| Formula | Symmetry | Case | Functional | Remark | Result | lab value |
|---|---|---|---|---|---|---|
| Sr2SiO4 | I4/mmm, No. 139 | - | PBEsol | - | softest optical mode frequency at q = 0 (negative if unstable) 146.2 cm-1; ⟨ε_∞⟩ 3.851; directionally averaged long-wavelength refractive index 1.962; birefringence (n_e − n_o) -0.011 | Sr2SiO4 (phase not stated): refractive index = 1.732 (at 589 nm, middle principal value) |
| TiPtNiZn | I-4m2, No. 119 | - | SevenNet-0 (machine-learned potential) | doubtful: it relaxed to a cell whose proportions differ from the given one's by over 8% | softest optical mode frequency at q = 0 (negative if unstable) 74.13 cm-1 | - |
| BaGeSb | P-6m2, No. 187 | - | PET-MAD-S 1.6 (machine-learned potential) | - | softest optical mode frequency at q = 0 (negative if unstable) -51.77 cm-1 | - |
| Zr3NiO | Cmcm, No. 63 | biaxially strained by +2% in the (001) plane, cell otherwise fixed | r2SCAN | - | softest optical mode frequency at q = 0 (negative if unstable) 84.25 cm-1 | - |
| SbB3P2As2 | P3m1, No. 156 | lattice parameters set to AlB3P2As2 values | PBEsol | - | softest optical mode frequency at q = 0 (negative if unstable) -52.09 cm-1 | - |
| In3GaP3As | Cm, No. 8 | biaxially strained by +1.2% in the (001) plane | PET-MAD-S 1.6 (machine-learned potential) | - | softest optical mode frequency at q = 0 (negative if unstable) 54.94 cm-1 | - |
| CuAuSn | R-3m | - | PBEsol | - | softest optical mode frequency at q = 0 (negative if unstable) 33.71 cm-1 | - |
| MgIn2S4 | I-42m, No. 121 | - | r2SCAN | - | softest optical mode frequency at q = 0 (negative if unstable) 77.44 cm-1; ⟨ε_∞⟩ 4.882; directionally averaged long-wavelength refractive index 2.209; birefringence (n_e − n_o) -0.084 | - |
| half-Heusler TaIrGe | - | - | PET-OMat-S (machine-learned potential) | - | softest optical mode frequency at q = 0 (negative if unstable) 177.8 cm-1; average lattice thermal conductivity at 300 K 21.45 W/mK; average lattice thermal conductivity of the isotopically pure crystal at 300 K 21.89 W/mK | - |
| InGa3As2Sb2 | R3m, No. 160 | biaxially strained by -3% in the (11-20) plane | r2SCAN | - | softest optical mode frequency at q = 0 (negative if unstable) 28.29 cm-1 | - |
| HfPdAgAl | F-43m, No. 216 | at a pressure of 20 GPa | HSE06 | - | softest optical mode frequency at q = 0 (negative if unstable) 132.2 cm-1 | - |
| Ga4P2AsSb | P3m1 | -2% uniaxial strain along [1-100] | PET-OMat-S (machine-learned potential) | - | softest optical mode frequency at q = 0 (negative if unstable) 37.89 cm-1 | - |
| Cd3Zn2Se2Te3 | R3m, No. 160 | biaxially strained by -1.5% in the (0001) plane | r2SCAN | - | softest optical mode frequency at q = 0 (negative if unstable) 23.55 cm-1 | - |
| LiZrPtIn | F-43m, No. 216 | - | PBEsol | - | softest optical mode frequency at q = 0 (negative if unstable) 147.6 cm-1; average lattice thermal conductivity at 300 K 9.470 W/mK; average lattice thermal conductivity of the isotopically pure crystal at 300 K 9.683 W/mK; ⟨ε_∞⟩ 18.02; directionally averaged long-wavelength refractive index 4.245; birefringence (n_e − n_o) 0.000 | - |
| NiPdZn2As2 | P-4m2 | +0.75% uniaxial strain along [100] | PBEsol | - | softest optical mode frequency at q = 0 (negative if unstable) 68.43 cm-1 | - |
| Ca4AsP11 | P1, No. 1 | biaxially strained by -2% in the (100) plane | r2SCAN | - | softest optical mode frequency at q = 0 (negative if unstable) 66.83 cm-1; ⟨ε_∞⟩ 9.509; directionally averaged long-wavelength refractive index 3.084 | - |
| Ge3SnC4 | Pm, No. 6 | - | HSE06 | - | softest optical mode frequency at q = 0 (negative if unstable) 64.86 cm-1 | - |
| Ti2AgCuAl2 | P-6m2, No. 187 | - | EAM (force field) | doubtful: it relaxed to a cell whose proportions differ from the given one's by over 8% | softest optical mode frequency at q = 0 (negative if unstable) -39.05 cm-1 | - |
| SnGe3C2 | P3m1, No. 156 | at a pressure of 5 GPa | LDA | - | softest optical mode frequency at q = 0 (negative if unstable) 67.37 cm-1 | - |
| CaV2O6 | C2/m, No. 12 | -1% strain applied along the [001] axis | PBEsol | - | softest optical mode frequency at q = 0 (negative if unstable) 64.64 cm-1; ⟨ε_∞⟩ 3.783; directionally averaged long-wavelength refractive index 1.945 | - |
| CaSnO3 | R-3 | -3% uniaxial strain along [11-20] | HSE06 | - | softest optical mode frequency at q = 0 (negative if unstable) 158.2 cm-1 | - |
| K4Au2PBi | Amm2, No. 38 | - | PBEsol | - | softest optical mode frequency at q = 0 (negative if unstable) 33.95 cm-1 | - |
| Sr3YO | Pm-3m, No. 221 | - | HSE06 | - | softest optical mode frequency at q = 0 (negative if unstable) -90.93 cm-1 | - |
| AcScSeO6 | P312, No. 149 | lattice parameters set to AcScTeO6 values | r2SCAN | - | softest optical mode frequency at q = 0 (negative if unstable) 95.22 cm-1; ⟨ε_∞⟩ 3.807; directionally averaged long-wavelength refractive index 1.951; birefringence (n_e − n_o) -0.127 | - |
| MgHfN2 | I4_1/amd, No. 141 | - | PBEsol | - | softest optical mode frequency at q = 0 (negative if unstable) 133.9 cm-1; average lattice thermal conductivity at 300 K 18.12 W/mK; κ_ph(300 K) perpendicular to the c axis 19.05 W/mK; κ_L along the c axis at 300 K 16.25 W/mK; average lattice thermal conductivity of the isotopically pure crystal at 300 K 18.47 W/mK | - |
| Lu4Au3Li | P4/mmm, No. 123 | lattice parameters set to Y4Au3Li values | r2SCAN | - | softest optical mode frequency at q = 0 (negative if unstable) 27.99 cm-1 | - |
| wurtzite ZnSe | - | biaxially strained by -4.5% in the (10-10) plane, cell otherwise fixed | PBEsol | - | softest optical mode frequency at q = 0 (negative if unstable) 37.79 cm-1; ⟨ε_∞⟩ 7.116; directionally averaged long-wavelength refractive index 2.668 | unstrained ZnSe (cubic, F-43m): electronic permittivity = 5.9; unstrained ZnSe (zincblende, F-43m): refractive index = 2.43 (at 1400 nm, 300 K) |
| FrScTe2 | P6_3/mmc, No. 194 | - | r2SCAN | - | softest optical mode frequency at q = 0 (negative if unstable) 30.31 cm-1 | - |
| SrRh2B2N | I4/mmm, No. 139 | at a pressure of 2.5 GPa | SevenNet-l3i5 (machine-learned potential) | - | softest optical mode frequency at q = 0 (negative if unstable) 110.2 cm-1 | - |
| CaHfN2 | P4/nmm, No. 129 | - | optB88-vdW | - | softest optical mode frequency at q = 0 (negative if unstable) 44.48 cm-1 | - |
| Pb2Cd2S3Se | R-3m, No. 166 | - | r2SCAN | - | softest optical mode frequency at q = 0 (negative if unstable) 44.77 cm-1 | - |
| SrPb2Bi | P4/mmm | +0.8% biaxial strain in the (110) plane | vdW-DF-C09 | doubtful: the differences between the cells may be largely numerical noise or rounding | softest optical mode frequency at q = 0 (negative if unstable) 47.72 cm-1 | - |